the Ni₃B (001)/SrMoO₄ (101) interface was studied in r2SCAN+rVV10, where its shortest interatomic distance across the interface equals 1.38 Å and its interfacial dipole energy equals 2.20 eV.
Within DFT-r2SCAN, BaLaZrN₃ (space group P2₁/m) is found to have an effective mass of electrons at an angle of 22° to the crystallographic a axis of 0.60 m₀, an electron effective mass along an axis tilted 4 degrees from [101] of 1.1 m₀ and an electron effective mass along [010] of 1.5 m₀.
Within DFT-PBEsol, CoGe₂ (space group Fm3̄m) (keeping the CoSi₂ lattice) is found to have a magnetic moment of 0.00 μB/atom.
HfTeSe (space group P3m1) was studied in r2SCAN+rVV10, where its mean atomic volume equals 28.1 Å³/atom.